At the DFT (r2SCAN) level, Cu5LaSi [I4/mcm] shows a net moment per formula unit of 0.00 μB.